self-consistent phonons (a learned potential corrected by r2SCAN, on DFT's structure as the potential relaxed it when warm) run on InMgLa6 (Fm-3m), temperature: 300 finished: SCPH lowest static phonon frequency of the superlattice at 300 K with an interatomic potential corrected to the r2SCAN level = 24 1/cm, SCPH static frequency of the lowest cell-doubling phonon at 300 K with an r2SCAN-corrected MLIP = 25 1/cm, static ω(Γ) of the lowest optical branch at T = 300 K (SCPH, ML potential corrected to r2SCAN) = 24 1/cm, degree of anharmonicity at 300 K with zero-point vibrations included (SCPH, ML potential corrected to r2SCAN) = 0.33, SCPH atomic volume at 300 K using an r2SCAN-corrected potential = 33.63 A^3/atom, SCPH phonon free energy at 300 K using a machine-learned potential corrected to r2SCAN = -89.4 meV/atom